Calculated properties

formula & space group & theory & result \\
\hline
AgLaZn$_{11}$ & C2/m & r²SCAN & formation energy relative to the convex hull 49 meV atom⁻¹; cohesive energy (E$_{coh}$) 1.97 eV atom⁻¹; DOS at E$_F$ 0.25 per eV per atom; unrenormalized Sommerfeld coefficient γ$_0$ 7.5 mJ/(mol K²); calculated density 7.67 g/cc \\
AuMo$_4$Nb$_5$ & P4/mmm & r²SCAN & formation energy relative to the convex hull 50 meV atom⁻¹; cohesive energy (E$_{coh}$) 5.91 eV atom⁻¹; DOS at E$_F$ 0.87 per eV per atom; unrenormalized Sommerfeld coefficient γ$_0$ 20.5 mJ/(mol K²); calculated density 10.23 g/cc; ΔE$_f$ with SOC -0.105 eV atom⁻¹ \\
Ca$_2$Ga$_3$Ru$_2$ & C2/m & r²SCAN & formation energy relative to the convex hull 53 meV atom⁻¹; cohesive energy (E$_{coh}$) 4.01 eV atom⁻¹; DOS at E$_F$ 0.50 per eV per atom; unrenormalized Sommerfeld coefficient γ$_0$ 8.33 mJ/(mol K²); calculated density 5.93 g/cc \\
AlCaIr$_2$Zr & I$\bar{4}$m2 & r²SCAN & formation energy relative to the convex hull 27 meV atom⁻¹; cohesive energy (E$_{coh}$) 5.94 eV atom⁻¹; DOS at E$_F$ 0.49 per eV per atom; unrenormalized Sommerfeld coefficient γ$_0$ 5.75 mJ/(mol K²); calculated density 8.92 g/cc; ΔE$_f$ with SOC -0.796 eV atom⁻¹ \\
Ca3Zn2Ga3 & Cmcm & r²SCAN & formation energy relative to the convex hull 22 meV atom⁻¹; cohesive energy (E$_{coh}$) 2.69 eV atom⁻¹; DOS at E$_F$ 0.54 per eV per atom; unrenormalized Sommerfeld coefficient γ$_0$ 10.16 mJ/(mol K²); calculated density 4.33 g/cc \\
FeRu4Al5 & P4/mmm & r²SCAN & formation energy relative to the convex hull 49 meV atom⁻¹; cohesive energy (E$_{coh}$) 5.41 eV atom⁻¹; DOS at E$_F$ 0.53 per eV per atom; unrenormalized Sommerfeld coefficient γ$_0$ 12.5 mJ/(mol K²); calculated density 7.48 g/cc \\
AsGe$_2$La$_6$S$_3$ & C2/m & r2SCAN+rVV10 & formation energy relative to the convex hull 17 meV atom⁻¹; cohesive energy (E$_{coh}$) 5.70 eV atom⁻¹; DOS at E$_F$ 0.22 per eV per atom; unrenormalized Sommerfeld coefficient γ$_0$ 6.1 mJ/(mol K²); calculated density 5.69 g/cc \\
MnIrSi & P-62m & r²SCAN & formation energy relative to the convex hull 36 meV atom⁻¹; cohesive energy (E$_{coh}$) 5.69 eV atom⁻¹; DOS at E$_F$ 0.25 per eV per atom; unrenormalized Sommerfeld coefficient γ$_0$ 1.80 mJ/(mol K²); calculated density 10.85 g/cc; ΔE$_f$ with SOC -0.665 eV atom⁻¹ \\
Fe$_2$Pd$_9$V & P4/mmm & r²SCAN & formation energy relative to the convex hull 8 meV atom⁻¹; cohesive energy (E$_{coh}$) 4.43 eV atom⁻¹; DOS at E$_F$ 0.59 per eV per atom; unrenormalized Sommerfeld coefficient γ$_0$ 16.6 mJ/(mol K²); calculated density 10.74 g/cc \\
ordered CaNi$_2$Sn$_{1.5}$Ge$_{0.5}$ & P$\bar{4}$m2 & r²SCAN & formation energy relative to the convex hull 54 meV atom⁻¹; cohesive energy (E$_{coh}$) 4.04 eV atom⁻¹; DOS at E$_F$ 0.54 per eV per atom; unrenormalized Sommerfeld coefficient γ$_0$ 6.30 mJ/(mol K²); calculated density 6.55 g/cc; ΔE$_f$ with SOC -0.397 eV atom⁻¹ \\
LaPt$_4$Zn$_6$ & P$\bar{6}$m2 & r²SCAN & formation energy relative to the convex hull 24 meV atom⁻¹; cohesive energy (E$_{coh}$) 3.90 eV atom⁻¹; DOS at E$_F$ 0.27 per eV per atom; unrenormalized Sommerfeld coefficient γ$_0$ 7.0 mJ/(mol K²); calculated density 11.7 g/cc; ΔE$_f$ with SOC -0.651 eV atom⁻¹ \\
ordered TiFeCoIn$_{0.5}$Al$_{0.5}$ & P$\bar{4}$m2 & r²SCAN & formation energy relative to the convex hull 140 meV atom⁻¹; cohesive energy (E$_{coh}$) 4.52 eV atom⁻¹; DOS at E$_F$ 0.38 per eV per atom; unrenormalized Sommerfeld coefficient γ$_0$ 3.56 mJ/(mol K²); calculated density 7.21 g/cc \\